- tetragonal Ga<sub>3</sub>Cu<sub>4</sub>Y<sub>2</sub>Ge in P-4m2: DFT-r2SCAN average Y Bader charge 1.73 e, average Cu Bader charge -0.54 e, average Ga Bader charge -0.28 e, average Ge Bader charge -0.46 e